{"compound": "rock salt vanadium(III) nitride", "method": "GFN1-xTB (tight binding)", "volume of the conventional unit cell [Å³]": 66.62, "number of atoms in the cell": 8, "volume per atom [Å³]": 8.328}
{"compound": "K₆Zn₂O₅", "space_group": "No. 136", "method": "r²SCAN", "volume of the conventional unit cell (26 atoms) [Å³]": 518.2}
{"compound": "Ga₂SeS", "space_group": "No. 8", "method": "r2SCAN+D3(BJ)-ATM", "volume of the conventional unit cell [Å³]": 371.8, "number of formula units Z": 4}
{"compound": "C₁₃H₉ClO₂", "space_group": "No. 2", "method": "r2SCAN+rVV10", "volume of the conventional unit cell (50 atoms) [Å³]": 506.0}
{"compound": "Zn₃Pb₂SiP₆", "space_group": "No. 5", "method": "PET-OMat-S (machine-learned potential)", "volume of the conventional unit cell (Z = 2) [Å³]": 544.0, "volume per atom [Å³]": 22.67}
{"compound": "V₂Te₂O₉", "space_group": "No. 43", "method": "r²SCAN", "volume of the conventional unit cell [Å³]": 1385, "number of formula units Z": 8}
{"compound": "SrLaPt", "space_group": "No. 123", "method": "r²SCAN", "volume of the conventional unit cell [Å³]": 107.1, "number of atoms in the cell": 3}
{"compound": "MgZnSe₂", "space_group": "No. 156", "method": "DFT-LDA", "volume of the conventional unit cell (4 atoms) [Å³]": 93.59}
{"compound": "RbLuW₂O₈", "space_group": "No. 15", "method": "r2SCANh", "volume of the conventional unit cell (48 atoms) [Å³]": 624.5}
{"compound": "Dy₄Ti₃SnO₁₄", "space_group": "No. 166", "method": "r²SCAN", "volume of the conventional unit cell (hexagonal axes, 66 atoms) [Å³]": 788.0, "volume per atom [Å³]": 11.94}
{"compound": "Ba3HfTiMnO9", "space_group": "P3m1", "method": "MACE-MPA-0 (machine-learned potential)", "volume of the conventional unit cell [Å³]": 202.1, "number of atoms in the cell": 15}
{"compound": "Ni₂Te", "space_group": "No. 194", "method": "r²SCAN", "volume of the conventional unit cell [Å³]": 93.09, "number of formula units Z": 2}
{"compound": "ScCuOS", "space_group": "No. 166", "method": "r2SCAN+rVV10", "volume of the conventional unit cell (hexagonal axes) [Å³]": 323.4, "number of formula units Z": 6}
{"compound": "Mg4TeSSe2", "space_group": "I-42m", "method": "PBE+D3(BJ)", "volume of the conventional unit cell [Å³]": 422.7, "number of atoms in the cell": 16}
{"compound": "ferruccite (sodium fluoborate)", "method": "r²SCAN", "volume of the conventional unit cell (24 atoms) [Å³]": 276.7, "volume per atom [Å³]": 11.53}
{"compound": "C36 NbCo₂", "method": "MACE-MPA-0 (machine-learned potential)", "volume of the conventional unit cell (24 atoms) [Å³]": 307.3}